Calculated properties

DFT-HSE06 run on K2GeAs2 (space group Ibam) finished: ε_inf = 5.92, index of refraction (n) = 2.43, refractive index anisotropy (Δn) = 0.629, normal-incidence reflectivity from ε_∞ = 0.174, electronic polarizability = 22.4 Å³ per formula unit
DFT-HSE06 run on barium rhenium hydride (space group P63/mmc) finished: theoretical min. direct gap = 5.03 eV, theoretical E_gap with SO coupling = 4.75 eV, theoretical E_g^dir (with SOC) = 4.75 eV
DFT-r2SCAN run on Ba4N12Te (space group R-3) finished: 11 component of the elastic stiffness tensor in Voigt notation = 47.1 GPa, 12 component of the elastic stiffness tensor in Voigt notation = 14.3 GPa, 13 component of the elastic stiffness tensor in Voigt notation = 24.0 GPa, 33 component of the elastic stiffness tensor in Voigt notation = 78.5 GPa, 44 component of the elastic stiffness tensor in Voigt notation = 22.2 GPa, 14 component of the elastic stiffness tensor in Voigt notation = 2.8 GPa
PET-OMat-S (machine-learned potential) run on lithium yttrium lutetium arsenide (Li6YLuAs4) (space group C2/m), ε_biax = +3% in the (100) plane finished: mean atomic volume = 18.1 Å3/atom
PBE0 run on zircon-type ZrSiO4, fluorine–phosphorus defect pair (F_O–P_Si) (remark: the host may rearrange around F_O(-1)) finished: pair binding energy (positive means attraction) for F_O′ + P_Si^• → (F_O–P_Si)^× = 1.96 eV
r2SCAN with HSE06 band edges run on MgGa2SiAs4 (space group I-42m), vacancy on the arsenic sublattice finished: zero-phonon line energy E_ZPL for capture of a hole by the defect with charge 0 = 0.85 eV, relaxation energy E_rel (hole capture, initial charge 0) = 0.41 eV, mean phonon energy E_ph for capture of a hole by the 0 charge state = 16 meV, lower-bound estimate of the Huang–Rhys parameter S for hole trapping in charge state 0 = 26.5, classical barrier for nonradiative hole capture in charge state 0 = 0.12 eV, photoluminescence peak energy for radiative recombination of a valence-band hole with the defect in charge state 0 = 0.44 eV
DFT-r2SCAN run on YSc3Zr2N6 (space group C2/m) finished: 11 component of the elastic stiffness tensor in Voigt notation = 433 GPa, 12 component of the elastic stiffness tensor in Voigt notation = 108 GPa, 13 component of the elastic stiffness tensor in Voigt notation = 108 GPa, 22 component of the elastic stiffness tensor in Voigt notation = 437 GPa, 23 component of the elastic stiffness tensor in Voigt notation = 114 GPa, 33 component of the elastic stiffness tensor in Voigt notation = 434 GPa
HSE06+BSE run on dolomite-type BaB2SnO6, ε_biax = -1.5% in the (0001) plane finished: binding energy of the first direct exciton = 0.955 eV, n at 589 nm including e–h interaction = 1.846
DFT-r2SCAN run on strontium calcium platinum boride (SrCaPt8B2) (space group P6/mmm) finished: free-carrier plasma frequency = 4.27 eV, RMS Fermi velocity = 5.20 ×10⁵ m/s, bulk resistivity × electron mean free path = 14.9 ×10⁻¹⁶ Ω m², minimum plasma frequency = 3.63 eV, largest intraband plasma frequency = 5.32 eV, resistivity–mean free path product along the best axis = 10.3 ×10⁻¹⁶ Ω m²
DFT-r2SCAN run on strontium platinum gallium silicide (Sr2Pt3GaSi4) (space group P-4m2) finished: intensity reflection coefficient at 450 nm = 49 %, intensity reflection coefficient at 550 nm = 51 %, intensity reflection coefficient at 633 nm = 59 %, intensity reflection coefficient at 650 nm = 60 %
PET-OMAD-S+D3(BJ) (machine-learned potential) run on SnGe3P4 (space group R-3m) finished: shear modulus (VRH average) = 30.30 GPa, Hill-averaged Young's modulus = 75.46 GPa, maximum zone-centre phonon frequency ω_max of the modelled cell = 375.7 cm^-1, total energy with respect to the C2/m-ordered phase = 5.635 meV/atom, ν_H = 0.245
r2SCAN+D4 run on gold monoselenide (space group C2/m) finished: theoretical energy gap = 0.05 eV [observed: band gap 0.6 eV (α, bulk)]
r2SCAN+rVV10 run on C10H10Br8N2Sn (space group P-1) finished: hole mass m_h at 3° off the b-axis = 3.5 m_e, hole band mass in a direction inclined at 11° to [100] = 18 m_e
DFT-r2SCAN run on MgPd3Ga2 intermetallic (space group P4/mmm) finished: free-carrier plasma frequency = 6.80 eV, RMS Fermi velocity = 8.80 ×10⁵ m/s, bulk resistivity × electron mean free path = 9.70 ×10⁻¹⁶ Ω m², minimum plasma frequency = 6.12 eV, largest intraband plasma frequency = 7.12 eV, resistivity–mean free path product along the best axis = 8.50 ×10⁻¹⁶ Ω m²
PET-OMat-S (machine-learned potential) run on BeCN2 (space group I-4m2), -1% axial strain in the [001] direction finished: E_strained − E_unstrained = 1.244 meV/atom, uniaxial stress σ (positive in tension) = -3.929 GPa
DFT-HSE06 run on YGeTaO6 (space group P312) finished: theoretical energy gap = 5.05 eV
DFT-r2SCAN run on CdZn3S3Se (space group P3m1) finished: theoretical energy gap = 1.88 eV
r2SCAN+rVV10 run on rubidium cerium mercury telluride (RbCeHgTe3) (space group Cmcm) finished: conduction-band effective mass = 0.31 m_e
DFT-r2SCAN run on cesium barium gold hydride (CsBaAu3H6) (space group R3) finished: energy above the convex hull = 48 meV/atom, energy of cohesion = 2.75 eV atom⁻¹, ρ = 5.70 g/cc, DFT+SOC formation energy = -0.299 eV atom⁻¹
DFT-r2SCAN run on Sm2OS2 (space group P21/c) (remark: 4f levels left out) finished: theoretical min. direct gap = 2.90 eV
r2SCAN shifted to the HSE06 gap run on CsCrTeO6 (space group P312) finished: theoretical absorption onset relative to the band gap = 0.07 eV, optical absorption edge at 10 μm⁻¹ (direct transitions only) = 3.64 eV, linear absorption coefficient (direct transitions, 589 nm) = 0.00 per μm, photovoltaic efficiency limit of a 0.5 μm film from direct optical transitions = 5.6 %
DFT-r2SCAN run on BaPdPtSn2 intermetallic (space group I-4m2) finished: heat of formation = -0.76 eV atom⁻¹
DFT-r2SCAN run on titanium niobium silicide (Ti2NbSi) (space group P4/mmm) finished: mean atoms-in-molecules (AIM) basin volume for Ti = 11.3 Å^3, mean atoms-in-molecules (AIM) basin volume for Nb = 19.0 Å^3, mean atoms-in-molecules (AIM) basin volume for Si = 21.3 Å^3
DFT-r2SCAN run on Zr2CuGa2 intermetallic (space group C2/m) finished: mean atoms-in-molecules (AIM) basin volume for Zr = 16.1 Å^3, mean atoms-in-molecules (AIM) basin volume for Cu = 16.1 Å^3, mean atoms-in-molecules (AIM) basin volume for Ga = 19.6 Å^3